Simulation summary

We ran HSE06 + SOC on conduction electrons in half-Heusler SnNiTh and found that its Seebeck coefficient at 600 K and a carrier concentration of 1e+18 cm⁻³ is -37 μV/K, its Seebeck coefficient at 600 K and a carrier concentration of 1e+19 cm⁻³ is -164 μV/K, its Seebeck coefficient at 600 K and a carrier concentration of 1e+20 cm⁻³ is -226 μV/K and its Seebeck coefficient at 600 K and a carrier concentration of 1e+21 cm⁻³ is -78 μV/K.
We ran r2SCAN meta-GGA on Ga4Co2Hf3 [P-6] and found that its g(EF) is 0.36 per eV per atom.
We ran r2SCAN meta-GGA on Ga3Co2Ca3 [C2/m] and found that its cobalt 3d occupation number per atom is 8.0, its Co 3d-band center vs. EF (occupied states) is -2.00 eV, its gallium 4s occupation number per atom is 1.5, its Ga 4s-band center vs. EF (occupied states) is -6.10 eV, its gallium 4p occupation number per atom is 2.7 and its Ga 4p-band center vs. EF (occupied states) is -1.91 eV.
When OsMoKO6 [P-31m] is calculated with DFT (PBEsol) (remark: doubtful), the total magnetic moment per atom is 0.0 μ_B/atom.
When NpAgNaBr6 [P-31c] is calculated with r²SCAN+U, the absolute local spin moment on Np including SOC is 2.85 μB.
We ran r2SCAN meta-GGA on Nb2Rh9Ga [P4/mmm] and found that its EFG Vzz (Ga) is 0.82 ×10²¹ V/m², its EFG asymmetry (Ga) is 0.00, its magnitude of CQ(Ga) is 3.39 MHz and its highest Ga NQR frequency is 1.69 MHz.
We ran HISS on a (100)-oriented slab of Al2BP3 (approximately 7 Å thick, indexed in the ordered unit cell, with Sb on the outermost P sites) and found that its calculated band gap is 1.1 eV.
When beta-CrSr2O4 [Pna2_1] is calculated with r²SCAN+U, the shortest Cr–O distance is 1.75 Å and the shortest Sr–O distance is 2.46 Å.
When the (40-3) Sn5Co2La4 surface [C2/m] is calculated with r2SCAN meta-GGA, the surface energy γ is 0.9 J/m^2.
We ran mBJ on ZnMgLi2As2 [P-4m2] and found that its hole effective mass mh* harmonically averaged over directions is 0.308 m_0.
We ran r2SCAN meta-GGA on Ba3LaRu2O9 [P63/mmc] and found that its volume is 16 Å^3/atom.
When a Sm-on-Sr substitution in strontium titanate [P4mm] (in the growth environment that most promotes this defect) is calculated with r²SCAN with HSE06 band edges (remark: By its imaginary polar vibration the perfect crystal would distort at 0 K, and these numbers are for the undistorted form), the defect formation energy at the valence band maximum (q = +1) is -3.32 eV and the defect formation energy at the valence band maximum (q = 0) is 0.04 eV.